{"compound": "triclinic C12H12Br2CdN2O2", "space_group": "P-1", "system": "fluorine substituting for oxygen, in equilibrium with the phases into which the crystal would decompose", "method": "r²SCAN+rVV10 with HSE06 band edges", "defect formation energy ΔHD,q (q = +1, EF = EV) [eV]": 0.70, "defect formation energy ΔHD,q (q = 0, EF = EV) [eV]": 2.58, "defect formation energy ΔHD,q (q = -1, EF = EV) [eV]": 4.68}
{"compound": "tetragonal Al3PdRh2", "space_group": "P4/mmm", "method": "DFT (r2SCAN)", "electronic DOS at the Fermi energy [per eV per atom]": 0.31}
{"compound": "monoclinic H2O5V2", "space_group": "C2/m", "method": "r²SCAN+U+rVV10", "bulk modulus B [GPa]": 87}
{"compound": "a-Si-Al-O-N (cation ratio Si:Al = 94:6, N/(N+O) = 0.63)", "method": "DFT (r2SCAN)", "remark": "a learned potential made the glass", "static dielectric constant ε0": 7.343}